DFT results

Crystal	Symmetry	Theory	Cell volume per atom [Å^3/atom]
Ti<sub>2</sub>Pd<sub>3</sub>Au<sub>4</sub>	C2/m	r²SCAN	16
BaBiMgOsO6	R3	HSE	13